Simulation summary

We ran r2SCAN on Th2Cd3Pb3 [Pmmm] and found that its density of states at the Fermi energy is 0.55 per eV per atom.

We ran r2SCAN on Mg8Ga3Sn3 [P-1] and found that its DOS at E$_F$ with SOC is 0.37 per eV per atom.

When FrAgThS3 [Cmcm] is calculated with r2SCAN+rVV10, the d$_{NN}$(Ag–S) is 2.51 Å, the d$_{NN}$(Th–S) is 2.81 Å and the d$_{NN}$(Fr–S) is 3.56 Å.

When CrGeSe$_3$ [R-3, No. 148] is calculated with r2SCAN+rVV10, the mean Bader basin volume V$_{Bader}$ of Cr is 11.1 Å³, the mean Bader basin volume V$_{Bader}$ of Ge is 16.2 Å³ and the mean Bader basin volume V$_{Bader}$ of Se is 28.4 Å³.

We ran r2SCAN+rVV10 on TaFe$_2$Te$_3$ [P2$_1$/m, No. 11] (at 300 K) and found that its median speed of the phonons responsible for heat conduction along the easiest heat-flow direction is 1.3 km s⁻¹ and its median lifetime of phonons carrying heat along the best-conducting direction is 15 ps.

We ran r2SCAN on TaCu$_2$O$_4$ [P-1, No. 2] and found that its ρ is 6.69 g/cm^3, its energy above the lowest-energy combination of other phases is 48 meV atom⁻¹ and its cohesion energy is 5.70 eV/atom.

When SrGeSO$_6$ [P312, No. 149] is calculated with PBEsol, the lowest Γ-point phonon frequency excluding acoustic modes (imaginary reported as negative) is 130.6 cm^-1, the ⟨ε$_∞$⟩ is 3.424, the directionally averaged long-wavelength refractive index is 1.850 and the extraordinary minus ordinary refractive index is -0.139.

We ran r2SCAN on a Ta$_3$Zn/amorphous Al$_2$O$_3$ gate stack (remark: a learned potential made the glass; this method failed a lab check: effective work function on HfO₂) and found that its eWF is 3.92 eV.

We ran r2SCAN with HSE06 band edges on F incorporated on the O sublattice in CuAgO$_2$ [C2/m, No. 12] and found that its ZPL energy for hole capture by the 0 charge state is 0.49 eV, its reorganisation energy λ for hole capture by a centre of charge 0 is 0.09 eV, its emission peak energy for radiative hole capture in charge state 0 is 0.40 eV and its spectral width of the emission at T = 300 K (h⁺ capture, initial q = 0) is 0.16 eV.

We ran r2SCAN with HSE06 band edges on Cl incorporated on the S sublattice in NaKS [Pnma, No. 62] (remark: further charges may be stable) and found that its charge-state transition level (+/0) referenced to the VBM is 3.54 eV and its charge-state transition level (+/0) under the CBM is 0.07 eV.

We ran r2SCAN+U and HSE06 on TaRhNiO$_6$ [P4$_2$nm, No. 102] (remark: signs depend on the cell's orientation) and found that its piezoelectric constant e$_{15}$ is 0.07 C/m², its piezoelectric constant e$_{31}$ is 1.27 C/m² and its piezoelectric constant e$_{33}$ is -0.60 C/m².

When PtRh$_2$V$_3$ [P4/mmm, No. 123] is calculated with MACE-MPA-0 (machine-learned potential), the volume per atom is 13.9 Å³ per atom.

When RbMnPuCl6 [P-31c] is calculated with r2SCAN+U, the net spin moment is 0.00 Bohr magnetons per atom.

When NaCs$_2$BP$_2$ [C2/m, No. 12] is calculated with r2SCAN+rVV10, the average QTAIM charge of Cs is 0.74 e, the average QTAIM charge of Na is 0.82 e, the average QTAIM charge of B is -1.07 e and the average QTAIM charge of P is -0.62 e.

When IrCrFeO$_6$ [P-31c, No. 163] is calculated with r2SCAN+U, the vibrational free energy at 50 K is 70 meV atom⁻¹, the vibrational free energy at 100 K is 69 meV atom⁻¹, the vibrational free energy at 200 K is 62 meV atom⁻¹, the vibrational free energy at 298 K is 48 meV atom⁻¹, the vibrational free energy at 600 K is -31 meV atom⁻¹ and the vibrational free energy at 1000 K is -191 meV atom⁻¹.

We ran r2SCAN on Pd$_4$Co$_3$ [C2/m, No. 12] and found that its d ln μ/d ln V of the magnetic moment μ is 0.01 and its hydrostatic bulk modulus is 173 GPa.

When C incorporated on the Sb sublattice in MgGeSb$_2$ [I-42d, No. 122] (in the growth that favours it most) is calculated with r2SCAN+rVV10 with HSE06 band edges, the formation energy (E$_F$ = E$_g$/2) is 2.29 eV.

We ran r2SCAN+SOC on TiTaSb [I4/mmm] and found that its volume per atom is 19.4 Å³ per atom.

When GaIn$_2$I$_3$ [Immm, No. 71] is calculated with r2SCAN+rVV10, the energy above the hull (EAH) is 94 meV atom⁻¹, the cohesion energy is 2.51 eV/atom, the ρ is 4.88 g/cm^3 and the formation energy E$_f$ calculated with spin–orbit coupling (SOC) is -0.378 eV/atom.

When amorphous AsSbSe (atomic ratio As:Sb:Se = 23:23:54) is calculated with r2SCAN+rVV10 (remark: a learned potential made the glass), the high-frequency dielectric constant ε$_∞$ is 10.9 and the static dielectric constant (electronic + ionic) is 21.5.

We ran r2SCAN on Al$_2$AsS$_4$ [P4/nnc, No. 126] and found that its modulus of elasticity in shear is 22 GPa and its E-modulus is 52 GPa.

When electrons in ScIrGe [Pnma] is calculated with r2SCAN + SOC (remark: The undoped crystal's own electrons and holes change the coefficient by 10 μV/K or more up to 10²¹ per cm³ at 300 K, up to 10²¹ at 600 K and up to 10²¹ at 900 K, and the second set's often at heavier doping and lower temperature too. Those values hang on the overlap, and on giving electrons and holes the same relaxation time. HSE06 gives these bands no gap), the absolute Seebeck coefficient S(T = 600 K) at doping level N = 1e+18 cm⁻³ is -4 uV/K, the absolute Seebeck coefficient S(T = 600 K) at doping level N = 1e+19 cm⁻³ is -4 uV/K, the absolute Seebeck coefficient S(T = 600 K) at doping level N = 1e+20 cm⁻³ is -5 uV/K and the absolute Seebeck coefficient S(T = 600 K) at doping level N = 1e+21 cm⁻³ is -18 uV/K.

We ran HSE06 + SOC on electrons as charge carriers in Au$_2$BaSiS$_4$ [I222, No. 23] and found that its absolute Seebeck coefficient S(T = 300 K) at doping level N = 1e+18 cm⁻³ is -357 uV/K, its absolute Seebeck coefficient S(T = 300 K) at doping level N = 1e+19 cm⁻³ is -170 uV/K and its absolute Seebeck coefficient S(T = 300 K) at doping level N = 1e+20 cm⁻³ is -49 uV/K.

When KTl2SeF [P2_1/m] is calculated with r2SCAN+rVV10, the m*$_e$ (∥ layers) is 0.37 mₑ, the electron effective mass m$_n$* (density of states) is 0.82 mₑ, the conduction band effective density of states N$_c$ at 300 K is 1.9e+19 per cm³, the spacing of the two lowest CBs is 0.50 eV, the effective hole mass is 1.5 mₑ and the in-plane hole mass is 1.2 mₑ.